First-principles data

We ran r²SCAN on B₆Pu in Pm-3m, no. 221 and found that its abs. cross section per particle volume (small sphere in water, 400–700 nm) is 15 μm²/μm³ and its abs. cross section per particle volume (small sphere in water, 700–1350 nm) is 6.3 μm²/μm³. When Ac₂Ga₂S in R-3m, no. 166 is calculated with r2SCAN+rVV10, the abs. cross section per particle volume (small sphere in water, 400–700 nm) is 17 μm²/μm³ and the abs. cross section per particle volume (small sphere in water, 700–1350 nm) is 6.3 μm²/μm³. We ran r2SCAN+U on BiMn₂O₆Sr in I4mm, no. 107 and found that its abs. cross section per particle volume (small sphere in water, 400–700 nm) is 12 μm²/μm³ and its abs. cross section per particle volume (small sphere in water, 700–1350 nm) is 20 μm²/μm³. We ran r²SCAN on Ba₃O₉ScTi₂ in P-3m1, no. 164 and found that its abs. cross section per particle volume (small sphere in water, 400–700 nm) is 0.67 μm²/μm³ and its abs. cross section per particle volume (small sphere in water, 700–1350 nm) is 1.2 μm²/μm³. When HgPt₂Se₃ in P-3m1, no. 164 is calculated with r²SCAN, the abs. cross section per particle volume (small sphere in water, 400–700 nm) is 13 μm²/μm³ and the abs. cross section per particle volume (small sphere in water, 700–1350 nm) is 5.6 μm²/μm³. We ran r²SCAN on Ni₂RhSc₃Sn₃ in P-62m, no. 189 and found that its abs. cross section per particle volume (small sphere in water, 400–700 nm) is 12 μm²/μm³ and its abs. cross section per particle volume (small sphere in water, 700–1350 nm) is 3.7 μm²/μm³. When Cu₂RuZn₅ in I4/mmm, no. 139 is calculated with r²SCAN, the abs. cross section per particle volume (small sphere in water, 400–700 nm) is 14 μm²/μm³ and the abs. cross section per particle volume (small sphere in water, 700–1350 nm) is 6.2 μm²/μm³. We ran r²SCAN on C₃Mo₂ScY in Cm, no. 8 and found that its abs. cross section per particle volume (small sphere in water, 400–700 nm) is 14 μm²/μm³ and its abs. cross section per particle volume (small sphere in water, 700–1350 nm) is 6.0 μm²/μm³. When BLaNi₃Pd in P6/mmm, no. 191 is calculated with r²SCAN, the abs. cross section per particle volume (small sphere in water, 400–700 nm) is 14 μm²/μm³ and the abs. cross section per particle volume (small sphere in water, 700–1350 nm) is 5.3 μm²/μm³. We ran r²SCAN on CoPdPt2 in R-3m and found that its abs. cross section per particle volume (small sphere in water, 400–700 nm) is 13 μm²/μm³ and its abs. cross section per particle volume (small sphere in water, 700–1350 nm) is 2.5 μm²/μm³. When AgZr₂ in P4/nmm, no. 129 is calculated with r²SCAN, the abs. cross section per particle volume (small sphere in water, 400–700 nm) is 14 μm²/μm³ and the abs. cross section per particle volume (small sphere in water, 700–1350 nm) is 5.8 μm²/μm³. When Ba₂Cu₃Si₅ in Ibam, no. 72 is calculated with r²SCAN, the abs. cross section per particle volume (small sphere in water, 400–700 nm) is 14 μm²/μm³ and the abs. cross section per particle volume (small sphere in water, 700–1350 nm) is 6.6 μm²/μm³. We ran r²SCAN on Ag₂Ba₂Zn₃ in C2/m, no. 12 and found that its abs. cross section per particle volume (small sphere in water, 400–700 nm) is 29 μm²/μm³ and its abs. cross section per particle volume (small sphere in water, 700–1350 nm) is 5.8 μm²/μm³. We ran r²SCAN on Al₃CuLa₂ in Fmmm, no. 69 and found that its abs. cross section per particle volume (small sphere in water, 400–700 nm) is 19 μm²/μm³ and its abs. cross section per particle volume (small sphere in water, 700–1350 nm) is 7.2 μm²/μm³. We ran r²SCAN on Ga₃Pt₂RhSc₃ in P-62m, no. 189 and found that its abs. cross section per particle volume (small sphere in water, 400–700 nm) is 13 μm²/μm³ and its abs. cross section per particle volume (small sphere in water, 700–1350 nm) is 6.3 μm²/μm³. We ran r²SCAN on La2V2N5 in C2/m and found that its abs. cross section per particle volume (small sphere in water, 400–700 nm) is 7.7 μm²/μm³ and its abs. cross section per particle volume (small sphere in water, 700–1350 nm) is 5.8 μm²/μm³.